DFT results

At the r²SCAN level, ZrCo4Sn6 (I-42m, no. 121) shows a volume of the unit cell (22 atoms) of 403.5 Å³. According to rev-vdW-DF2, MgZn2Cl6 (I212121) has a volume of the unit cell (36 atoms) of 916.2 Å³ and a volume per atom of 25.45 Å³. At the r2SCAN+rVV10 level, Ag3BiBr2Cl6 (C2/m, no. 12) shows a volume of the unit cell (Z = 2) of 613.9 Å³. According to r²SCAN, AlGaV2O8 (C2/m, no. 12) has a volume of the unit cell of 266.5 Å³ and a number of formula units Z of 2. According to r2SCAN+D4+SOC, Zn4STe3 (I-42m, no. 121) has a volume of the unit cell (16 atoms) of 411.9 Å³. According to HSE, MnNi2AuN (P4/mmm, no. 123) has a volume of the unit cell (5 atoms) of 60.01 Å³ and a volume per atom of 12.00 Å³. According to r2SCAN+rVV10, AgYTe2 (P3m1, no. 156) has a volume of the unit cell (4 atoms) of 125.3 Å³. At the r2SCAN+D3(BJ) level, Nb2WSe4S2 (Cm, no. 8) shows a volume of the unit cell (Z = 2) of 377.0 Å³. At the r²SCAN level, Li5Cr2RuO8 (C2, no. 5) shows a volume of the unit cell of 545.3 Å³ and a number of formula units Z of 4. At the HSE level, Ag4Al3GaSe8 (P1, no. 1) shows a volume of the unit cell of 399.5 Å³ and a number of atoms in the cell of 16. At the BEEF-vdW level, LiEuPSe4 (Ama2, no. 40) shows a volume of the unit cell (Z = 4) of 761.3 Å³ and a volume per atom of 27.19 Å³. According to r2SCAN+U, olivine-type LiMnAsO4 has a volume of the unit cell of 325.4 Å³, a number of atoms in the cell of 28 and a volume per atom of 11.62 Å³. At the r²SCAN level, Ca2Ni2Zn15 (R-3m, no. 166) shows a volume of the unit cell (hexagonal axes, Z = 3) of 870.4 Å³. According to r²SCAN, Cs2Te (P-3m1, no. 164) has a volume of the unit cell (Z = 1) of 165.8 Å³. According to HSE06+D3, Se (Cmcm, no. 63) has a volume of the unit cell (8 atoms) of 248.7 Å³. At the r²SCAN level, HfSiC2 (R3m, no. 160) shows a volume of the unit cell (hexagonal axes) of 157.2 Å³ and a number of atoms in the cell of 12.